BaCu5Ga7 (space group Imm2, no. 44) was studied in r2SCAN meta-GGA, where its n(Ba 5p) per atom summed over filled states equals 5.9, its occupied Ba 5p band centre relative to E_F equals -13.20 eV, its n(Cu 3d) per atom summed over filled states equals 9.7, its occupied Cu 3d band centre relative to E_F equals -3.43 eV, its n(Ga 4s) per atom summed over filled states equals 1.2 and its occupied Ga 4s band centre relative to E_F equals -6.31 eV.
CsLu3Cu2Te6 (space group C2/m, no. 12) was studied in r2SCAN+rVV10, where its n(Cs 5p) per atom summed over filled states equals 6.0, its centre of gravity of the occupied Cs 5p states with respect to the top of the valence band equals -9.45 eV, its n(Lu 5d) per atom summed over filled states equals 2.0, its n(Lu 4f) per atom summed over filled states equals 14, its centre of gravity of the occupied Lu 4f states with respect to the top of the valence band equals -5.52 eV and its n(Cu 3d) per atom summed over filled states equals 9.8.